Calculated properties

| Crystal | Symmetry | Theory | Remark | Total magnetic moment [μB/formula unit] |
|---|---|---|---|---|
| VMnFeGa | P4222 | r2SCAN meta-GGA | doubtful: the cell isn't fully relaxed; another spin order may be lower | 3.99 |
| Ti7MoN8 | Cmmm | r2SCAN meta-GGA | - | 0.00 |
| Zr3Be4Si2 | P-62m | r2SCAN meta-GGA | - | 0.00 |
| barium zirconium selenide | R-3 | r²SCAN+rVV10 | - | 0.00 |
| ZrTaTe6 | P21/m | r²SCAN+rVV10 | - | 0.00 |
| KRaSeF | P4/nmm | HSE06 hybrid DFT | - | 0.00 |
| La2NbPt3Ge4 | P-4m2 | r2SCAN meta-GGA | - | 0.00 |
| MgAl2Sb2Te | Imm2 | r²SCAN+rVV10 | - | 0.00 |